First-principles data

Within LDA, Tl2InH3F6 [C2/m] is found to have a unit cell volume of 429.1 Å³, a number of formula units Z of 2 and a volume per atom of 17.88 Å³.

Within r2SCAN, Hf3Zr2SnSb3 [Cmcm] is found to have a conventional cell volume (36 atoms) of 782.3 Å³.

Ba2LuNbO6 [Fm-3m] was studied in PBE, where its volume of the unit cell equals 601.6 Å³ and its number of atoms in the cell equals 40.

Within LDA, CaAl2Sb [P4/mmm] is found to have a unit cell volume (4 atoms) of 85.27 Å³.

Within r2SCAN, Zn3BeS4 [I-42m] is found to have a cell volume V (Z = 2) of 290.2 Å³.

Mg3MoN4 [C2/m] was studied in r2SCAN, where its unit cell volume equals 159.8 Å³ and its number of atoms in the cell equals 16.

MnCoNiSn [P4/nmm] was studied in r2SCAN, where its unit cell volume (8 atoms) equals 108.2 Å³.

Within SevenNet-l3i5 (machine-learned potential), ZrTiN2 [P4/mmm] is found to have a unit-cell volume of 44.37 Å³ and a number of formula units Z of 1.